{"compound": "Rb2HgGeBr6", "space_group": "R-3", "method": "r2SCAN+rVV10", "convex hull distance ΔE_hull [meV/atom]": 31, "cohesive energy Ec [eV/atom]": 2.68, "calculated density [g cm⁻³]": 4.71, "formation enthalpy with spin-orbit coupling [eV/atom]": -1.137}
{"compound": "monoclinic Cu2SiS3", "system": "uniaxial strain ε = +3.6% along [001]", "method": "r²SCAN", "longest S bond length in the first coordination shell [Å]": 2.328, "mean ε_trans [%]": -1.022}